Simulation summary

formula & case & theory & remark & result \\
\hline
amorphous O$_{60}$Y$_{40}$ & Al$_\text{Y}$ center, mean over sites, Fermi level at the valence band's top, against fcc Al and hcp Y & r2SCAN & the same calculation in HSE06 failed its lab check; a learned potential made the glass & formation energy of the +1 charge state 1.36 eV; formation energy of the 0 charge state 1.56 eV; formation energy of the -1 charge state 5.54 eV \\
amorphous Hf$_{33.33}$O$_{66.67}$ & Cl$_\text{O}$ center, mean over sites, Fermi level at the valence band's top, against Cl2 molecules and O2 molecules & r2SCAN & the same calculation in HSE06 failed its lab check; a learned potential made the glass & formation energy of the +1 charge state 0.60 eV; formation energy of the 0 charge state 4.53 eV; formation energy of the -1 charge state 8.34 eV \\
amorphous Si$_{0.4286}$N$_{0.5714}$ & N$_\text{i}$ center, mean over sites, Fermi level at the valence band's top, against N2 molecules & HSE06 & this method failed its lab check in oxides; a learned potential made the glass & formation energy of the +1 charge state 1.08 eV; formation energy of the 0 charge state 1.94 eV; formation energy of the -1 charge state 3.19 eV; formation energy of the -2 charge state 6.04 eV; formation energy of the -3 charge state 8.31 eV \\